r2SCAN+DMFT at 600 K with a fixed double counting, paramagnetic gives Y12MgCo5 in Immm a paramagnet's gap by DMFT of 0.0 eV, a mass enhancement by DMFT of 1.12, an electronic heat capacity coefficient γ by DMFT, per formula unit of 42.9 mJ/(mol K²), a largest instantaneous local moment along one axis by DMFT of 1.44 μB and a paramagnet's largest lasting local moment along one axis by DMFT of 0.21 μB. PBEsol+DMFT at 600 K with a fixed double counting, paramagnetic gives cubic SnMnCo₂ in F-43m, No. 216 (double counting: fixed, bands: pbesol, kelvin: 600) a paramagnet's gap by DMFT of 0.0 eV, a paramagnet's largest lasting local moment along one axis by DMFT of 3.19 μB and a largest instantaneous local moment along one axis by DMFT of 3.40 μB. Experimentally, NbTe4 (P4/mcc) has a band gap of 0 eV (metallic, no gap). r2SCAN+DMFT at 600 K with a fixed double counting, paramagnetic predicts that tetragonal niobium tetratelluride in P4/mcc, No. 124 has a paramagnet's gap by DMFT of 0.0 eV, a mass enhancement by DMFT of 1.05, an electronic heat capacity coefficient γ by DMFT, per formula unit of 2.9 mJ/(mol K²), an instantaneous local moment by DMFT of 1.717 μB and a lasting local moment by DMFT of 0.06 μB. PBEsol+DMFT at 600 K with a fixed double counting, paramagnetic gives L21 InTiPd₂ (double counting: fixed, kelvin: 600) a paramagnet's gap by DMFT of 0.0 eV, a mass enhancement by DMFT of 1.20, an electronic heat capacity coefficient γ by DMFT, per formula unit of 10.4 mJ/(mol K²), a paramagnet's largest lasting local moment along one axis by DMFT of 0.30 μB and a largest instantaneous local moment along one axis by DMFT of 1.63 μB. r2SCAN+DMFT at 600 K with a fixed double counting, paramagnetic gives orthorhombic Fe₅LaP₃ in Cmcm, No. 63 (double counting: fixed, bands: r2scan, kelvin: 600) a paramagnet's gap by DMFT of 0.0 eV, a paramagnet's largest lasting local moment along one axis by DMFT of 1.35 μB and a largest instantaneous local moment along one axis by DMFT of 2.08 μB. PBEsol+DMFT at 600 K with a fixed double counting, paramagnetic gives cubic manganese tetraboride in Im-3m, No. 229 a paramagnet's gap by DMFT of 0.0 eV, a mass enhancement by DMFT of 1.07, an electronic heat capacity coefficient γ by DMFT, per formula unit of 3.2 mJ/(mol K²), an instantaneous local moment by DMFT of 1.712 μB and a lasting local moment by DMFT of 0.07 μB. r2SCAN+DMFT at 600 K with a fixed double counting, paramagnetic gives tetragonal GaFe₅Mn₂N₈ in I-4m2, No. 119 (double counting: fixed, bands: r2scan, kelvin: 600) a paramagnet's gap by DMFT of 0.0 eV, a paramagnet's largest lasting local moment along one axis by DMFT of 0.98 μB and a largest instantaneous local moment along one axis by DMFT of 2.17 μB. r2SCAN+DMFT at 600 K with a fixed double counting, paramagnetic predicts that rhombohedral SnCo₈Fe₇ in R-3m, No. 166 has a paramagnet's gap by DMFT of 0.0 eV, a largest instantaneous local moment along one axis by DMFT of 2.73 μB and a paramagnet's largest lasting local moment along one axis by DMFT of 2.51 μB. r2SCAN+DMFT at 600 K with a fixed double counting, paramagnetic predicts that Ir3Si2 in P-6m2 (double counting: fixed, bands: r2scan, kelvin: 600) has a paramagnet's gap by DMFT of 0.0 eV, a mass enhancement by DMFT of 1.11, an electronic heat capacity coefficient γ by DMFT, per formula unit of 8.8 mJ/(mol K²), a lasting local moment by DMFT of 0.08 μB and an instantaneous local moment by DMFT of 1.278 μB. r2SCAN+DMFT at 600 K with a fixed double counting, paramagnetic predicts that tetragonal MnTiH in P4/nmm, No. 129 (double counting: fixed, bands: r2scan, kelvin: 600) has a paramagnet's gap by DMFT of 0.0 eV, a paramagnet's largest lasting local moment along one axis by DMFT of 0.87 μB and a largest instantaneous local moment along one axis by DMFT of 2.30 μB. r2SCAN+DMFT at 600 K with a fixed double counting, paramagnetic predicts that cubic Cr₂Hf in Fd-3m, No. 227 (double counting: fixed, bands: r2scan, kelvin: 600) has a paramagnet's gap by DMFT of 0.0 eV, a mass enhancement by DMFT of 1.18 and a paramagnet's largest lasting local moment along one axis by DMFT of 0.08 μB. r2SCAN+DMFT at 600 K with a fixed double counting, paramagnetic predicts that tetragonal iron(II) disulfide in I-42d, No. 122 (double counting: fixed, bands: r2scan, kelvin: 600) has a paramagnet's gap by DMFT of 0.0 eV, a mass enhancement by DMFT of 1.30, an electronic heat capacity coefficient γ by DMFT, per formula unit of 8.3 mJ/(mol K²), a lasting local moment by DMFT of 0.36 μB and an instantaneous local moment by DMFT of 1.82 μB. r2SCAN+DMFT at 600 K with a fixed double counting, paramagnetic gives hexagonal V₂LiN₃ in P6₃/mcm, No. 193 (double counting: fixed, bands: r2scan, kelvin: 600) a paramagnet's gap by DMFT of 0.0 eV, a mass enhancement by DMFT of 1.34, an electronic heat capacity coefficient γ by DMFT, per formula unit of 11.9 mJ/(mol K²), a paramagnet's largest lasting local moment along one axis by DMFT of 0.28 μB and a largest instantaneous local moment along one axis by DMFT of 1.66 μB. r2SCAN+DMFT at 600 K with a fixed double counting, paramagnetic predicts that monoclinic TiCuSe₂ in Cm, No. 8 (double counting: fixed, bands: r2scan, kelvin: 600) has a paramagnet's gap by DMFT of 0.0 eV, a paramagnet's largest lasting local moment along one axis by DMFT of 0.48 μB and a largest instantaneous local moment along one axis by DMFT of 1.57 μB. r2SCAN+DMFT at 600 K with a fixed double counting, paramagnetic gives L12 Pt₃Fe in Pm-3m, No. 221 a paramagnet's gap by DMFT of 0.0 eV, a largest instantaneous local moment along one axis by DMFT of 3.02 μB and a paramagnet's largest lasting local moment along one axis by DMFT of 2.90 μB. r2SCAN+DMFT at 600 K with a fixed double counting, paramagnetic gives tetragonal PtPdCo₆ in P4/mmm, No. 123 a paramagnet's gap by DMFT of 0.0 eV, a largest instantaneous local moment along one axis by DMFT of 1.67 μB and a paramagnet's largest lasting local moment along one axis by DMFT of 0.95 μB. r2SCAN+DMFT at 600 K with a fixed double counting, paramagnetic gives tetragonal FeLuC in P4₂/mmc, No. 131 (double counting: fixed, bands: r2scan, kelvin: 600) a paramagnet's gap by DMFT of 0.0 eV, a paramagnet's largest lasting local moment along one axis by DMFT of 0.85 μB and a largest instantaneous local moment along one axis by DMFT of 1.87 μB. r2SCAN+DMFT at 600 K with a fixed double counting, paramagnetic predicts that FeCoAl2 in P4/mmm (double counting: fixed, kelvin: 600) has a paramagnet's gap by DMFT of 0.0 eV. PBEsol+DMFT at 600 K with a fixed double counting, paramagnetic gives Co13Ir2Pd2B2 in P2/m (double counting: fixed, bands: pbesol, kelvin: 600) a paramagnet's gap by DMFT of 0.0 eV, a mass enhancement by DMFT of 3.27, an electronic heat capacity coefficient γ by DMFT, per formula unit of 509.6 mJ/(mol K²), a paramagnet's largest lasting local moment along one axis by DMFT of 1.30 μB and a largest instantaneous local moment along one axis by DMFT of 1.77 μB. r2SCAN+DMFT at 600 K with a fixed double counting, paramagnetic predicts that monoclinic RuY₂Ge₂ in C2/m, No. 12 has a paramagnet's gap by DMFT of 0.0 eV, a mass enhancement by DMFT of 1.04, an electronic heat capacity coefficient γ by DMFT, per formula unit of 7.3 mJ/(mol K²), an instantaneous local moment by DMFT of 1.479 μB and a lasting local moment by DMFT of 0.06 μB. PBEsol+DMFT at 600 K with a fixed double counting, paramagnetic predicts that HfMn2Ga5 in I4/mmm has a paramagnet's gap by DMFT of 0.0 eV, a largest instantaneous local moment along one axis by DMFT of 3.13 μB and a paramagnet's largest lasting local moment along one axis by DMFT of 2.77 μB.